Simulation summary

formula & space group & case & functional & result \\
\hline
Sc$_2$Se$_2$S & C2/m & Se$_{\mathrm{i}}$ & r2SCAN with HSE06 band edges & (2+/+) CTL above the VBM 0.08 eV; (2+/+) CTL below the CBM 1.45 eV; (+/0) CTL above the VBM 0.12 eV; (+/0) CTL below the CBM 1.41 eV \\
Ba$_3$Sc$_2$HfO$_9$ & P$\bar{3}$m1 & - & r²SCAN & V$_{zz}$(Sc) 0.01 ×10²¹ V/m²; V$_{zz}$(Hf) -1.13 ×10²¹ V/m²; η$_Q$(Hf) 0.00; modulus of the hafnium nuclear quadrupole coupling e²Qq/h 91.8 MHz; highest zero-field quadrupole resonance frequency of the Hf nuclei 19.7 MHz \\
HfNbRu$_2$ & P4/mmm & - & r²SCAN & bare Drude plasma energy 4.55 eV; smallest principal Drude plasma energy ħω_p 4.13 eV; lowest volume plasmon energy E$_p$ 14.82 eV; percentage of solar radiation absorbed by an opaque slab 43 %; daylight transmission at 10 nm thickness 16 %; hyperbolic window width 0.00 eV \\
Pb2GeSn & P-4m2 & - & GGA-PBEsol & ρ 7.233 g/cm^3; average nearest-neighbor distance ⟨d$_{NN}$⟩ 2.797 angstrom; unit cell dimension a 4.612 angstrom; cell parameter along the c axis 6.539 angstrom; Pb-site bond length averaged over the 4 nearest neighbours 2.828 angstrom \\